With r²SCAN+rVV10, we obtain for C12H13CdNO6S2 (P21) an effective mass of electrons of 7.10 m0. With r2SCAN, we obtain for MgCd5Se2Te4 (P3m1) an effective mass of electrons of 0.12 m0. Calculations on lanthanum disilicate (La2Si2O7) (C2/m) with HSE06 yield an effective mass of electrons of 0.58 m0. With SOGGA11, we obtain for Ba2MgS3 (Immm) an effective mass of electrons of 0.45 m0. With r2SCAN, we obtain for Sr3TiO5 (I4/mcm) an effective mass of electrons of 1.40 m0. With r²SCAN+U, we obtain for Zn2MnO3 (Cc) an effective mass of electrons of 0.24 m0. Calculations on Cd3Zn3S2Se4 (Pm) ((001) biaxial strain, ε = -0.8%) with r2SCAN yield an effective mass of electrons of 0.13 m0. With r²SCAN+U, we obtain for K4MnF6 (R-3c) an effective mass of electrons of 0.56 m0. Calculations on Rb2NaOBr (P4/mmm) with r²SCAN+rVV10 yield an effective mass of electrons of 0.38 m0. With HLE17, we obtain for InGaS2 (R3m) an effective mass of electrons of 0.25 m0. With PBEsol, we obtain for PbTl2Se2O8 (R-3m) an effective mass of electrons of 0.60 m0. Calculations on copper molybdate-III (P-1) with r2SCAN yield an effective mass of electrons of 2.50 m0. With r2SCAN, we obtain for magnesium orthosilicate (Mg2SiO4) (P-3m1) an effective mass of electrons of 0.43 m0. With r2SCAN, we obtain for La3Ag3Sb4 (I-43d) (on the lattice of La3Au3Sb4) an effective mass of electrons of 0.29 m0. With r²SCAN+U+rVV10, we obtain for Pb3VCl8 (C222) an effective mass of electrons of 0.48 m0. With r²SCAN+rVV10, we obtain for HgPdBr6 (C2/m) an effective mass of electrons of 1.10 m0. With r²SCAN+rVV10, we obtain for In2TaBr6 (P-1) an effective mass of electrons of 2.60 m0. With r2SCAN, we obtain for CaMg14ZnO16 (P4/mmm) an effective mass of electrons of 0.38 m0. With r²SCAN+rVV10, we obtain for Rb3Bi2PuTe6 (C2/m) an effective mass of electrons of 25.00 m0. Calculations on Zn4S3Te (I-42m) with LDA yield an effective mass of electrons of 0.13 m0. With r²SCAN+rVV10, we obtain for RbGaS2 (C2/c) an effective mass of electrons of 0.33 m0. With r²SCAN+U, we obtain for BaSr7Mn2Ti6O24 (Amm2) an effective mass of electrons of 0.58 m0. With r²SCAN+U+rVV10, we obtain for CsTlFe2I8 (P-3) an effective mass of electrons of 14.00 m0. With r²SCAN+rVV10, we obtain for BeCd2O3 (Imm2) an effective mass of electrons of 0.20 m0.